HSE06 predicts that a Zr-for-Hf substitution (ZrHf) in HfTa5C6 (P-3m1, trigonal) (sublattice concentration 1/4) has a density of states N(E) averaged over approximately EF ± 0.4 eV of 0.252 states/eV per atom.
rSCAN predicts that Zr3WO8 (P1) has a density of states N(E) averaged over approximately EF ± 0.4 eV of 0.372 states/eV per atom.
PBEsol gives S substituting for Te (site 3 of 3) in Zr5Te6 (P-3m1) (1 in 18) a density of states N(E) averaged over approximately EF ± 0.4 eV of 0.584 states/eV per atom.
r²SCAN+SOC gives a Cd-for-Nb substitution (CdNb) (site 3 of 3) in BaNb7O9 (P4/mmm, tetragonal) (Cd doping level: 14.3%) a density of states N(E) averaged over approximately EF ± 0.4 eV of 0.291 states/eV per atom.
LDA gives BaMgAl2Ga (F222, orthorhombic) a density of states N(E) averaged over approximately EF ± 0.4 eV of 0.355 states/eV per atom and a BaMgGa3–BaMgAl3 mixing energy (I-4m2 endmembers as reference) of 28.25 meV/atom.
r2SCAN predicts that a neutral Ti-on-Mo antisite defect (TiMo) (next to 3 Co, 10 Mo and 1 Ti) in TiMo6Co (C2/m, monoclinic) (24-atom host supercell) has a density of states N(E) averaged over approximately EF ± 0.4 eV of 0.715 states/eV per atom, a degree of spin polarisation around EF of 10.92 %, a net spin magnetisation per cell of 6.163 μ_B and a largest atomic spin magnetic moment of 1.847 μ_B.
LDA predicts that Cu5Co7 (P3m1) has a density of states N(E) averaged over approximately EF ± 0.4 eV of 0.962 states/eV per atom, a degree of spin polarisation around EF of -48.20 % and a largest atomic spin magnetic moment of 1.552 μ_B.
r²SCAN+SOC gives Ga5Al3N5P3 (P3m1, trigonal) a density of states N(E) averaged over approximately EF ± 0.4 eV of 0.049 states/eV per atom.
r2SCAN predicts that Ir2CoPdSi2 (P3m1, trigonal) has a density of states N(E) averaged over approximately EF ± 0.4 eV of 0.492 states/eV per atom, a degree of spin polarisation around EF of -23.11 % and a largest atomic spin magnetic moment of 1.637 μ_B.
OFR2 predicts that Fe8Al3 (R-3m, rhombohedral) (ISPIN = 1) has a density of states N(E) averaged over approximately EF ± 0.4 eV of 1.890 states/eV per atom and an energy relative to the ferromagnetically initialized state of 461.9 meV per Fe atom.
PBEsol predicts that TiCo2P2 (P-3m1) (remark: doubtful: the average over energy may be far from the value at the Fermi level itself, and can even change the other way) has a density of states N(E) averaged over approximately EF ± 0.4 eV of 0.727 states/eV per atom.
HSE06 predicts that MoPd2Zn (I4/mmm, tetragonal) has a density of states N(E) averaged over approximately EF ± 0.4 eV of 0.647 states/eV per atom.